Simulation summary

- Ba3AlB3O9 (space group R-3), point defect Be_B, in the growth that favours it most: r2SCAN with HSE06 band edges formation energy with Fermi level at valence band top (charge +1) 1.00 eV, formation energy with Fermi level at valence band top (charge 0) 2.22 eV, formation energy with Fermi level at valence band top (charge -1) 3.63 eV
- BaPdIrO6 (space group P312): DFT-r2SCAN mean on site force constant (Ba) 77 N/m, mean on site force constant (Pd) 555 N/m, mean on site force constant (Ir) 701 N/m, mean on site force constant (O) 214 N/m